Calculated properties

Rb2GaH3 in P-3m1 by HSEsol → cell volume V 266.9 Å³, number of formula units Z 2, volume per atom 22.24 Å³
calcium metavanadate in C2/m by rev-vdW-DF2 → cell volume V 252.0 Å³, number of atoms in the cell 18
AgCuZn2 in P63/mmc by PET-MAD-S 1.6 (machine-learned potential) → cell volume V (8 atoms) 119.1 Å³, volume per atom 14.89 Å³
ScWRh6 in P4/mmm by r2SCAN → cell volume V 115.0 Å³, number of formula units Z 1
LaGdPt2Bi2 in P-4m2 by PBE → cell volume V 163.2 Å³, number of formula units Z 1
lammerite (copper arsenate) by r2SCAN → cell volume V (26 atoms) 296.7 Å³
MnAu2 in I4/mmm by PBEsol → cell volume V (6 atoms) 97.30 Å³
M-yttrium tantalate by PBE → cell volume V 301.0 Å³, number of formula units Z 4
CsCd4Sb3 in P4/mmm by r2SCAN+rVV10 → cell volume V (8 atoms) 253.8 Å³
Zr2RuO6 in Pbcn by r2SCAN → cell volume V (36 atoms) 425.5 Å³
hexagonal europium(III) chloride by MACE-MPA-0 (machine-learned potential) (remark: doubtful: it relaxed to a cell whose proportions differ from the given one's by over 8%) → cell volume V (8 atoms) 229.8 Å³, volume per atom 28.73 Å³
CaZnGe in P63/mmc by SevenNet-l3i5 (machine-learned potential) → cell volume V 133.0 Å³, number of formula units Z 2
SrHf7 in Pmm2 by BLYP → cell volume V (Z = 1) 199.0 Å³
ScRh3H4 in Pm-3m by r2SCAN → cell volume V (8 atoms) 67.52 Å³
VNiPt in Cmcm by r2SCAN → cell volume V (Z = 4) 155.9 Å³, volume per atom 12.99 Å³
BaGa2PbO6 in R-3 by r2SCAN+rVV10 → cell volume V (hexagonal axes) 462.9 Å³, number of atoms in the cell 30
La3BiO6 in Ia-3 by r2SCAN → cell volume V 1449 Å³, number of atoms in the cell 80
MgRe2N4 in Cmc2_1 by r2SCAN → cell volume V (Z = 4) 309.4 Å³
2H delafossite copper gallium oxide by PET-OMAD-S+D3(BJ) (machine-learned potential) → cell volume V 85.50 Å³, number of atoms in the cell 8
Sr2SeI2 in R-3m by r2SCAN+D3(BJ) → cell volume V (hexagonal axes, Z = 3) 580.6 Å³
HfTa2TiN2 in Pm by HSEsol → cell volume V 78.64 Å³, number of formula units Z 1
TiSiC2 in P63mc by PBE → cell volume V (8 atoms) 94.56 Å³
TiNiAl2 in P4/mmm by PBEsol → cell volume V 54.96 Å³, number of atoms in the cell 4, volume per atom 13.74 Å³
CuAl3 in Pm-3m by PBE → cell volume V (Z = 1) 60.48 Å³